First-principles data

Li2PbO2 (Fdd2) by DFT-PBE → total spin moment per formula unit 0.00 μB
LiVSiO4 (Cmcm) by r2SCAN+U → total spin moment per formula unit 0.00 μB
CoNi2B (Cmcm, orthorhombic) by r2SCAN+SOC → total spin moment per formula unit 1.91 μB
BaYAu2Si2 (P-3m1, trigonal) by DFT (r2SCAN) → total spin moment per formula unit 0.00 μB
Mn3O2(TeO3)2 (C2) by r2SCAN+rVV10 (remark: the magnetic order is undecided) → total spin moment per formula unit 3.00 μB
ThCr2Si2-type SrCo2Si2 by DFT (r2SCAN) → total spin moment per formula unit 0.00 μB
ThIr3Si2 (Imma, orthorhombic) by DFT (r2SCAN) → total spin moment per formula unit 0.28 μB
Rb2CoI4 (P21/m, monoclinic) by r2SCAN+U+rVV10 → total spin moment per formula unit 0.00 μB
Li3B3N4 (Pbcm, orthorhombic) by r2SCANh → total spin moment per formula unit 0.00 μB
Be2TiN2 (P-3m1) by DFT (r2SCAN) → total spin moment per formula unit 0.01 μB
Fe3Co2Rh (P-3m1, trigonal) by r2SCAN+rVV10 → total spin moment per formula unit 14.02 μB
Ni3BeSi2 (P212121, orthorhombic) by DFT (r2SCAN) → total spin moment per formula unit 0.00 μB
CoMn2TaO6 (P1, triclinic) by DFT-PBEsol → total spin moment per formula unit 2.0 μB
V3Ge2Si4 (C222, orthorhombic) by DFT (r2SCAN) (remark: the magnetic order is undecided) → total spin moment per formula unit 0.67 μB
Tl2Cu2SnS4 (Ibam, orthorhombic) by r2SCAN+rVV10 → total spin moment per formula unit 0.00 μB
Fe4Ta4Si7 (I4/mmm) by DFT-PBE → total spin moment per formula unit 0.00 μB
Ca4Al4Si4H3 (P3m1, trigonal) by DFT (r2SCAN) → total spin moment per formula unit 0.00 μB
MgAg2Hg (I-4m2, tetragonal) by DFT (r2SCAN) → total spin moment per formula unit 0.00 μB
FeNiBeSi (F-43m, cubic) by DFT (r2SCAN) → total spin moment per formula unit 0.00 μB
CsRbS8 (C2, monoclinic) by DFT (r2SCAN) → total spin moment per formula unit 0.00 μB
Ti3Ta3C4N2 (P-3m1) by DFT (r2SCAN) → total spin moment per formula unit 0.00 μB
LaCuO3 (R-3c, rhombohedral) by r2SCAN+rVV10 → total spin moment per formula unit 0.00 μB
MnFeCo2 (Immm, orthorhombic) by WC (remark: another spin order may be lower) → total spin moment per formula unit 8.42 μB
MoNCl3 (P42nm, tetragonal) by rev-vdW-DF2 → total spin moment per formula unit 0.00 μB
GdCo9Si4 (I4/mcm, tetragonal) by PBE+U → total spin moment per formula unit 2.02 μB
Cs3HgCd2As3 (P-62m) by HSEsol → total spin moment per formula unit 0.00 μB
CsCuCdS2 (Cmme) by hybrid DFT (HSE06) → total spin moment per formula unit 0.00 μB
Fe2CrTi3(PO4)6 (P1) by r2SCAN+U → total spin moment per formula unit 4.00 μB
WTe2O7 (Pmn21) by r2SCAN+D4 → total spin moment per formula unit 0.00 μB
Zn3FeO4 (P-4m2) by r2SCAN+U → total spin moment per formula unit 0.00 μB
Sc4GeS2 (R-3m) by r2SCAN+rVV10 → total spin moment per formula unit 1.46 μB
GeIrSe (P21/c) by DFT (r2SCAN) → total spin moment per formula unit 0.00 μB